Calculated properties

## Sr2BiRhO6 (space group C2/m)
r2SCAN with spin–orbit coupling results
spin splitting of the valence band: 0.00 meV
spin-splitting parameter α of the valence band: 0.00 eV Å
conduction-band spin splitting: 0.00 meV
spin-splitting parameter α of the conduction band: 0.00 eV Å

## NaBiB2O5 (space group C2, monoclinic)
r2SCAN with spin–orbit coupling results
spin splitting of the valence band: 32 meV
conduction-band spin splitting: 300 meV